First-principles data

## NbMn2 [Fd-3m]
DFT (r2SCAN) results
K_0: 103 GPa

## MnPtSnO6 [P42nm]
r²SCAN+U results
K_0: 230 GPa

## La4Ag3Sn [I4/mmm]
DFT (r2SCAN) results
K_0: 54 GPa

## LiAs5O12 [Pm]
r²SCAN+rVV10 results
K_0: 83 GPa

## AgMg2GaTe4 [I-42m]
r²SCAN+rVV10 results
K_0: 43 GPa

## GdIrSi3 [I4mm]
DFT (r2SCAN) results
K_0: 137 GPa

## YbCr4Al8 [I4/mmm]
DFT (r2SCAN) results
K_0: 90 GPa

## Ba2MgAg6Ga [R-3m]
DFT (r2SCAN) results
K_0: 47 GPa